Simulation summary

At the MACE-MPA-0 (machine-learned potential) level, the (100) surface plane of FeNiSi2Zr [I-4m2] (5.6 Å thick layer) shows an E_surf of 2.18 J/m².